DFT results

Am₂Be₂GeO₇ [No. 113] | r2SCAN shifted to the HSE06 gap | refractive index at 589 nm (E ⊥ c) 2.03 | index of refraction along c at a wavelength of 589 nm 1.90
V₂NaO₄ [No. 15] | r2SCAN+U shifted to the HSE06 gap | refractive index for 589 nm light polarised parallel to the b-axis 1.88 | n(589 nm) at 29° from c 2.56 | n(589 nm) at 14° from the a axis 2.12
CoMgF₅ [No. 15] | r2SCAN+U shifted to the HSE06 gap | n(589 nm) at 3° from c 1.48 | refractive index for 589 nm light polarised parallel to the b-axis 1.53 | 589 nm index of refraction with vibration direction approximately normal to (100) 1.62
Ni(NO₃)₂·4H₂O [No. 2] | r2SCAN+U+rVV10 shifted to the HSE06 gap | n(589 nm) at 40° from c 1.46 | index of refraction at 43° to the b-axis for a wavelength of 589 nm 1.69 | n(589 nm) at 26° from the a axis 1.72
Ca₂SiSe₄ [No. 40] | r2SCAN+rVV10 shifted to the HSE06 gap | n_a(589 nm) 2.50 | refractive index for 589 nm light polarised parallel to the b-axis 2.47 | index of refraction along c at a wavelength of 589 nm 2.52
C₁₁H₈BrN₃O [No. 2] | r2SCAN+rVV10 shifted to the HSE06 gap | n(589 nm) at 21° from the a axis 1.56 | n(589 nm) at 35° from c 2.05 | index of refraction at 41° to the b-axis for a wavelength of 589 nm 2.17
AcCe₂Na₃Te₆ [No. 12] | r2SCAN+rVV10 shifted to the HSE06 gap | refractive index along c* at a wavelength of 589 nm 2.42 | refractive index for 589 nm light polarised parallel to the b-axis 2.55 | n_a(589 nm) 2.55
ZrThF₈ [No. 14] | r2SCAN shifted to the HSE06 gap | n(589 nm) at 34° from c 1.56 | refractive index for 589 nm light polarised parallel to the b-axis 1.56 | n(589 nm) at 44° from the a axis 1.57
PdKCsTe₂ [No. 44] | r2SCAN+rVV10 shifted to the HSE06 gap | n_a(589 nm) 4.48 | refractive index for 589 nm light polarised parallel to the b-axis 3.23 | index of refraction along c at a wavelength of 589 nm 2.28
Bi₄Mg₅Sr [No. 164] | r2SCAN+rVV10 shifted to the HSE06 gap | refractive index at 589 nm (E ⊥ c) 4.39 | index of refraction along c at a wavelength of 589 nm 4.50
C16H23N3O5 [P1] | r2SCAN+rVV10 shifted to the HSE06 gap | n(589 nm) at 51° from the a axis 1.56 | index of refraction at 40° to the b-axis for a wavelength of 589 nm 1.75 | n(589 nm) at 38° from c 2.02
YLi₃I₆ [No. 5] | r2SCAN+rVV10 shifted to the HSE06 gap | refractive index n for 589 nm light polarised almost normal to the a–b plane 2.10 | n(589 nm) at 5° from the a axis 2.11 | refractive index for 589 nm light polarised parallel to the b-axis 2.11
C₁₄H₂₆N₄O₁₀ [No. 2] | r2SCAN+rVV10 shifted to the HSE06 gap | index of refraction at 31° to the b-axis for a wavelength of 589 nm 1.58 | n(589 nm) at 24° from the a axis 1.73 | refractive index n for 589 nm light polarised almost normal to the a–b plane 1.77
TiZnBi₂O₆ [No. 8] | r2SCAN+rVV10 shifted to the HSE06 gap | n(589 nm) at 31° from c 2.25 | n(589 nm) at 32° from the a axis 2.28 | refractive index for 589 nm light polarised parallel to the b-axis 2.30
SnSc₂FeO₆ [No. 1] | r2SCAN+U shifted to the HSE06 gap | refractive index n for 589 nm light polarised almost normal to the a–b plane 2.06 | index of refraction at 25° to the b-axis for a wavelength of 589 nm 2.11 | n(589 nm) at 5° from the a axis 2.11
Ca₂Cs₃At₂Cl₅ [No. 139] | r2SCAN+rVV10 shifted to the HSE06 gap | refractive index at 589 nm (E ⊥ c) 1.81 | index of refraction along c at a wavelength of 589 nm 1.83